Within r²SCAN, triclinic ordered Hf0.25Zr0.75O2 [P1] is found to have a V/N of 11.3 A^3/atom.

Within r2SCAN+U+rVV10, orthorhombic CuCoGeO4 [Imma] is found to have a V/N of 10.2 A^3/atom.

Within PET-OMAD-S (machine-learned potential), rhombohedral Ga4Al3P6As [R3m] is found to have a V/N of 20.6 A^3/atom.

Within vdW-DF3-opt1, orthorhombic TiPdSi [Pnma] is found to have a V/N of 14.6 A^3/atom.

Within r²SCAN, rhombohedral ordered Sn0.1Ge0.3Si0.6 [R3m] (-1.2% (0001) biaxial strain) is found to have a V/N of 21.8 A^3/atom.

Within rVV10, monoclinic ordered WS1.5Te0.25Se0.25 [Cm] is found to have a V/N of 20.1 A^3/atom.

Within HSE06, trigonal ordered In0.25Al0.75Sb [P3m1] (+2% (11-20) biaxial strain) is found to have a V/N of 31.6 A^3/atom.

Within r²SCAN, monoclinic ordered TaV2As0.5P2.5 [Cm] is found to have a V/N of 14.4 A^3/atom.

Within r²SCAN, tetragonal YNi2IrB [P4/mmm] is found to have a V/N of 13.6 A^3/atom.

Within r²SCAN, rhombohedral Na2Sn(BO3)2 [R-3] is found to have a V/N of 10.8 A^3/atom.

Within r2SCAN+U, triclinic Al2Ti3O5 [P-1] is found to have a V/N of 10.8 A^3/atom.

HfTiZnIn [P4mm] (+1.2% biaxial strain in the (001) plane) was studied in r²SCAN, where its V/N equals 18.4 A^3/atom.